Computed values

orthorhombic Ba4MgSi2N6 (Fddd, #70), Nd_Ba defect, Wyckoff position 16g (0.12, 0.12, 0.29) by r2SCAN with HSE06 band edges (remark: further charges may be stable; 4f levels left out) -> (+1/0) thermodynamic transition level above the valence band edge 2.53 eV, (+1/0) thermodynamic transition level below the conduction band edge 0.02 eV